Simulation summary

[PBEsol+DMFT at 600 K with a fixed double counting, paramagnetic] MnBe₃ (space group #139), double counting: fixed, bands: pbesol, kelvin: 600: effective mass enhancement from dynamical mean-field theory = 1.95, Sommerfeld coefficient γ per formula unit from DMFT = 11.1 mJ/(mol K²), maximum single-axis long-lived local moment of the paramagnetic phase from DMFT = 0.67 μB, largest single-axis instantaneous local moment from dynamical mean-field theory = 1.81 μB
[r2SCAN+DMFT at 600 K, paramagnetic] Ti₅TaN₆ (space group #12): effective mass enhancement from dynamical mean-field theory = 1.18, Sommerfeld coefficient γ per formula unit from DMFT = 14.2 mJ/(mol K²), DMFT instantaneous local magnetic moment = 1.432 μB, long-time local moment from DMFT = 0.11 μB, gap in the paramagnetic DMFT spectral function = 0.0 eV
[PBEsol+DMFT at 600 K, paramagnetic] MnTaN (space group #129): effective mass enhancement from dynamical mean-field theory = 3.96, Sommerfeld coefficient γ per formula unit from DMFT = 64.4 mJ/(mol K²), DMFT instantaneous local magnetic moment = 2.57 μB, long-time local moment from DMFT = 1.79 μB, gap in the paramagnetic DMFT spectral function = 0.0 eV